crystal & space group & functional & result \\
\hline
Cs$_3$O$_2$S$_2$Ta & Imm2 & r²SCAN & conventional cell volume (Z = 2) 567.9 Å³; volume per atom 35.49 Å³ \\
As$_{11}$Ga$_{16}$P$_4$Sb & I$\bar{4}$2m & r2SCANh & cell volume V (64 atoms) 1427 Å³ \\
GaInSe$_2$ & P3m1 & rev-vdW-DF2 & conventional cell volume 436.3 Å³; number of formula units Z 4 \\
In$_5$P$_4$Sb & Cm & GFN1-xTB (tight binding) & cell volume V 556.7 Å³; number of formula units Z 2 \\